According to r2SCAN+rVV10, without spin-orbit coupling, averaged at 300 K, over all directions, Mg2 S3 Zn1 (space group Cmc2_1) has a direction-averaged hole mass of 1.41 m_e.

At the r2SCAN+rVV10, without spin-orbit coupling, averaged at 300 K, over all directions level, Ag3 O4 V1 (space group C2/c) shows a direction-averaged hole mass of 1.36 m_e.